Q: What does r²SCAN give for La$_3$CuO (Pnma, #62)?
A: The unit cell volume is 488.8 Å³ and the number of atoms in the cell is 20.